First-principles data

Task: estimate the PET-OMat-S (machine-learned potential) result for monoclinic iron cobalt germanide (Fe<sub>5</sub>Co<sub>4</sub>Ge) [C2/m].
Answer: cell volume (Z = 2) 232.6 Å³

Q: What does MACE-MPA-0 (machine-learned potential) give for YS2 [Immm]?
A: The cell volume (12 atoms) is 270.5 Å³.

Q: What does HSE give for trigonal calcium copper zinc phosphide (Ca<sub>3</sub>Cu<sub>2</sub>Zn<sub>2</sub>P<sub>4</sub>) [P-3m1]?
A: The unit cell volume is 208.2 Å³, the number of atoms in the cell is 11 and the volume per atom is 18.93 Å³.

Q: What does r²SCAN give for orthorhombic manganese gold silicide (MnAuSi<sub>2</sub>) [Pmma]?
A: The volume of the conventional unit cell (80 atoms) is 1464 Å³.

Q: What does r2SCAN+rVV10 give for hexagonal Nb<sub>4</sub>Co<sub>3</sub> intermetallic [P6/mmm]?
A: The cell volume V (Z = 1) is 100.1 Å³.

Q: What does LDA give for hexagonal IrRh<sub>3</sub> intermetallic [P-6m2]?
A: The unit-cell volume (Z = 2) is 107.5 Å³.

Q: What does r2SCAN+rVV10 give for hexagonal CsScO(CO<sub>3</sub>) [P-62m]?
A: The cell volume V is 306.2 Å³, the number of formula units Z is 3 and the volume per atom is 14.58 Å³.

Task: estimate the SevenNet-0 (machine-learned potential) result for TbCu4Au [F-43m, No. 216].
Answer: unit cell volume 362.8 Å³ and number of formula units Z 4

Task: estimate the PET-OMat (a learned potential that was trained on PBE), at its own relaxed structure and not DFT's result for rock-salt ZrN [Fm-3m].
Answer: cell volume V 97.04 Å³ and number of atoms in the cell 8

Task: estimate the AM05 result for cubic MoC [Fm-3m].
Answer: unit cell volume 80.86 Å³ and number of atoms in the cell 8

Task: estimate the r2SCAN+D3(BJ) result for trigonal Al<sub>8</sub>Te<sub>4</sub>Se<sub>3</sub>S [P3m1].
Answer: unit cell volume 440.0 Å³ and number of atoms in the cell 16

Q: What does PET-MAD-S 1.6 (machine-learned potential) give for orthorhombic InGa<sub>5</sub>Sb<sub>3</sub>As<sub>3</sub> [Pmm2]?
A: The unit-cell volume is 319.7 Å³ and the number of formula units Z is 1.